DFT results

Crystal	Symmetry	Theory	Result	measured
B33 ZrNi	Cmcm	DFT (PBEsol)	lowest optical phonon at the zone centre (negative if imaginary) 119.6 cm⁻¹; mean linear thermal expansion coefficient at 300 K 8.277 10⁻⁶/K; mean Grüneisen parameter at 300 K 1.492; heat capacity at constant pressure at 300 K 49.06 J/(mol K); entropy at 298.15 K 69.18 J/(mol K)	-
ScY3P4	Cmmm, No. 65	DFT (r2SCAN)	energy above hull 24 meV/atom; cohesive energy 5.54 eV/atom; states at Fermi level 0.08 per eV per atom; unenhanced Sommerfeld coefficient 1.52 mJ/(mol K²); density 4.12 g/cm³	-
OsRhYb2O6	C2/m, No. 12	DFT (r2SCAN)	energy above hull 146 meV/atom; cohesive energy 5.56 eV/atom; states at Fermi level 0.90 per eV per atom; unenhanced Sommerfeld coefficient 21.1 mJ/(mol K²); density 10.44 g/cm³; formation energy with spin-orbit coupling -2.114 eV/atom	-
CsCl-type FeSi	-	PBEsol+DMFT	electronic heat capacity coefficient γ 1.916 mJ/(mol K²)	FeSi (cubic, P213): Sommerfeld coefficient 5.1 mJ/(mol K²) (linear term below 0.1 K, from defect-induced carriers)